Calculated properties

With PET-OMat-S (machine-learned potential), we obtain for δ-AuSn (space group P63/mmc) a unit cell volume (Z = 2) of 95.46 Å³.
With r²SCAN+rVV10, we obtain for Cu3Bi (space group P-3m1, #164) a unit cell volume of 134.6 Å³ and a number of atoms in the cell of 8.
With r2SCAN, we obtain for VWTaC3 (space group P3m1) a unit cell volume of 61.03 Å³ and a number of formula units Z of 1.
With BEEF-vdW, we obtain for Fr2PI3Br2 (space group Cm, #8) a unit cell volume (Z = 2) of 815.0 Å³.
Calculations on Re2HgGa (space group P4/mmm) with PET-OMat-S (machine-learned potential) yield a unit cell volume of 66.16 Å³ and a number of atoms in the cell of 4.
With r²SCAN+D3(BJ), we obtain for TiS2 (space group P63mc, #186) a unit cell volume (6 atoms) of 116.5 Å³.
With PBE, we obtain for B2 CuPd (space group Pm-3m) a unit cell volume (Z = 1) of 27.52 Å³.
Calculations on NiAu3 (space group P4/mmm, #123) with EAM (force field) yield a unit cell volume (4 atoms) of 62.13 Å³.
With B3LYP+SOC, we obtain for MgHgTe2 (space group P-4m2, #115) a unit cell volume of 144.1 Å³ and a number of formula units Z of 1.
With LDA, we obtain for V (space group Pm-3n, #223) a unit cell volume (8 atoms) of 102.7 Å³.
Calculations on Fe5Pt4Mn (space group Pmmm, #47) with MACE-MPA-0 (machine-learned potential) yield a unit cell volume (Z = 1) of 137.0 Å³.
With r²SCAN+rVV10, we obtain for Na(H2SO4)(HSO4) (space group P1, #1) a unit cell volume of 158.9 Å³ and a number of formula units Z of 1.
With vdW-DF3-opt2, we obtain for ZrCu5P (space group P4/mmm, #123) a unit cell volume of 99.58 Å³, a number of atoms in the cell of 7 and a volume per atom of 14.23 Å³.
With r²SCANh, we obtain for CdHgZn3S3Te2 (space group Cm) a unit cell volume of 501.2 Å³ and a number of formula units Z of 2.
Calculations on In4AlBPAs5 (space group Cm, #8) with PET-MAD-S 1.6 (machine-learned potential) yield a unit cell volume of 579.2 Å³, a number of formula units Z of 2 and a volume per atom of 24.13 Å³.
With PBEsol, we obtain for HfSnS4 (space group Imma, #74) a unit cell volume (24 atoms) of 547.0 Å³.